Task: estimate the r2SCAN+U result for CsCoF6 in C2/m.
Answer: mean field temperature 2.5 K and Curie Weiss temperature -2.2 K

Q: What does r2SCAN give for BiGaTi2S6 in P21/m?
A: The mean field temperature is 590 K, the Curie Weiss temperature is 351 K and the magnon bandwidth is 754 meV.

Q: What does r2SCAN give for Sc4HfAl5 in P4/mmm?
A: The mean field temperature is 176 K, the Curie Weiss temperature is 142 K and the magnon bandwidth is 661 meV.

Q: What does r2SCAN give for orthorhombic Ba2MnTe3 in Cmcm, no. 63?
A: The mean field temperature is 116 K, the Curie Weiss temperature is -136 K, the magnon bandwidth is 13 meV, the fastest magnon speed is 9.2 km/s and the slowest magnon speed is 0.42 km/s.

Q: What does r2SCAN give for Sc3CuN in Cmcm?
A: The mean field temperature is 256 K, the Curie Weiss temperature is 256 K and the magnon bandwidth is 451 meV.

Task: estimate the r2SCAN+U result for monoclinic K2MnPO3F4 in P21/c, no. 14.
Answer: mean field temperature 62 K, Curie Weiss temperature -63 K, magnon bandwidth 8.0 meV, fastest magnon speed 4.6 km/s and slowest magnon speed 0.11 km/s

Q: What does r2SCAN give for orthorhombic Sc4MnAl3 in Pmmm, no. 47?
A: The mean field temperature is 879 K, the Curie Weiss temperature is 873 K and the magnon bandwidth is 261 meV.

Q: What does r2SCAN give for RhPd7Pt4 in P-3m1?
A: The mean field temperature is 679 K, the Curie Weiss temperature is 493 K and the magnon bandwidth is 862 meV.

Task: estimate the r2SCAN result for RhPt5 in C2/m.
Answer: mean field temperature 511 K, Curie Weiss temperature 447 K and magnon bandwidth 797 meV

Task: estimate the r2SCAN result for monoclinic Zn4MnO5 in Cm, no. 8.
Answer: mean field temperature 322 K, Curie Weiss temperature -312 K and magnon bandwidth 34 meV

Task: estimate the r2SCAN result for cubic Cr6AlGe in Pm-3, no. 200 (remark: The state that began with all its spins parallel has lost its moments, and lies 96 meV per spin above this order in r2SCAN, which is far less than parallel spins do in the model. So its spins don't follow the model, and none of these values can be relied on).
Answer: mean field temperature 1880 K, Curie Weiss temperature -4030 K and magnon bandwidth 530 meV

Task: estimate the r2SCAN+rVV10 result for Co(C4H6N8)(N3)2 in P-1.
Answer: mean field temperature 107 K, Curie Weiss temperature -107 K, magnon bandwidth 18 meV and fastest magnon speed 15 km/s

Q: What does r2SCAN give for Sr3Fe2ScO9 in P-3m1?
A: The mean field temperature is 373 K, the Curie Weiss temperature is 373 K and the magnon bandwidth is 123 meV.

Q: What does r2SCAN give for tetragonal MgCo2Al in P4/mmm, no. 123 (remark: The state that began with all its spins parallel has lost its moments, and lies 22 meV per spin above this order in r2SCAN, which is far less than parallel spins do in the model. So its spins don't follow the model, and none of these values can be relied on)?
A: The mean field temperature is 840 K, the Curie Weiss temperature is -870 K and the magnon bandwidth is 550 meV.

Task: estimate the r2SCAN result for tetragonal Ti2Mo in I4/mmm, no. 139.
Answer: mean field temperature 168 K and Curie Weiss temperature 168 K

Q: What does r2SCAN+rVV10 give for monoclinic GaVSe3 in P21/m, no. 11?
A: The mean field temperature is 999 K, the Curie Weiss temperature is 976 K, the magnon bandwidth is 402 meV and the fastest magnon speed is 11 km/s.

Q: What does r2SCAN give for tetragonal MgV4Ru5 in P4/mmm, no. 123?
A: The mean field temperature is 178 K and the Curie Weiss temperature is 177 K.

Q: What does r2SCAN give for rhombohedral Ba7Ru4O15Cl2 in R-3m, no. 166?
A: The mean field temperature is 501 K.

Task: estimate the r2SCAN result for tetragonal Rb2MnH5 in P4/mmm, no. 123.
Answer: mean field temperature 344 K, Curie Weiss temperature -255 K, magnon bandwidth 54 meV, fastest magnon speed 32 km/s and slowest magnon speed 1.8 km/s

Task: estimate the r2SCAN result for Tc2O3Br4 in C2/m.
Answer: mean field temperature 644 K and magnon bandwidth 216 meV

Task: estimate the r2SCAN result for tetragonal Hf2FeRu in P4/mmm, no. 123.
Answer: mean field temperature 440 K and Curie Weiss temperature 360 K